Q: What does r²SCAN give for olivine-type Mg<sub>2</sub>SnSe<sub>4</sub>?
A: The total spin moment per formula unit is 0.00 μB.

Q: What does r²SCAN give for Pt<sub>3</sub>Ge<sub>2</sub> [Pnma, no. 62]?
A: The total spin moment per formula unit is 0.00 μB.